Computed values

With DFT-r2SCAN, we obtain for IrNi3Ge2Si2 (Pm) a cell volume (Z = 1) of 106.2 Å³.